First-principles data

| compound | space group | theory | reflectance at 450 nm [%] | reflectance at 550 nm [%] | reflectance at 633 nm [%] | reflectance at 650 nm [%] |
|---|---|---|---|---|---|---|
| Y2NiIn2Sn4 | Cmmm | DFT-r2SCAN | 55 | 53 | 56 | 57 |
| TiNbSe4 | P2/m, #10 | r²SCAN+rVV10 | 26 | 31 | 43 | 44 |
| La3Ni2PtSn3 | P-62m | DFT-r2SCAN | 55 | 52 | 55 | 55 |
| NiRhPtSn | F-43m | DFT-r2SCAN | 46 | 50 | 46 | 44 |